Hf4AgAuN2 [Amm2] / r2SCAN / CIE 1976 lightness: 79 / color coordinate a*: 0.00 / b* value: 4 / CIELAB chroma C*: 4
Sc2ZnIn [P4/mmm] / r2SCAN / CIE 1976 lightness: 78 / color coordinate a*: 2 / b* value: 4 / CIELAB chroma C*: 4
Ag4ZnIn2 [C2/m] / r2SCAN / CIE 1976 lightness: 90 / color coordinate a*: 1 / b* value: 1 / CIELAB chroma C*: 1
CaYPd2P2 [P-3m1] / r2SCAN / CIE 1976 lightness: 73 / color coordinate a*: 2 / b* value: 10 / CIELAB chroma C*: 10
TiNb2AuN [P4/mmm] / r2SCAN / CIE 1976 lightness: 80 / color coordinate a*: 0.00 / b* value: 1 / CIELAB chroma C*: 1
V3P [I-4] / r2SCAN / CIE 1976 lightness: 81 / color coordinate a*: 0.00 / b* value: 3 / CIELAB chroma C*: 3
Ca2Ir [C2/m] / r2SCAN / CIE 1976 lightness: 72 / color coordinate a*: 3 / b* value: 1 / CIELAB chroma C*: 3
Pd5Ge [Cmmm] / r2SCAN / CIE 1976 lightness: 82 / color coordinate a*: 2 / b* value: 3 / CIELAB chroma C*: 4